Simulation summary

## cubic Cs₂NaRhCl₆ [Fm3̄m, cubic]
DFT-r2SCAN results
r2SCAN band gap before spin-orbit correction: 1.71 eV

## tetragonal Ca₄BiSbS [I4mm, tetragonal]
DFT-r2SCAN results
r2SCAN band gap before spin-orbit correction: 1.12 eV

## RbRhH4 [P-1]
DFT-r2SCAN results
r2SCAN band gap before spin-orbit correction: 1.29 eV

## La2GeAt2 [P-3m1]
DFT-r2SCAN results
r2SCAN band gap before spin-orbit correction: 0.55 eV

## orthorhombic Pb₂PtO₆ [Pnnm, orthorhombic]
DFT-r2SCAN results
r2SCAN band gap before spin-orbit correction: 0.24 eV

## triclinic C₁₀H₁₁NOS [P1̄, triclinic]
DFT-r2SCAN results
r2SCAN band gap before spin-orbit correction: 4.01 eV

## rhombohedral Na₃MgIn₃Br₈ [R3̄m, rhombohedral]
DFT-r2SCAN results
r2SCAN band gap before spin-orbit correction: 2.44 eV

## orthorhombic Na₂CdBr₂Cl₂ [Cmmm, orthorhombic]
DFT-r2SCAN results
r2SCAN band gap before spin-orbit correction: 3.79 eV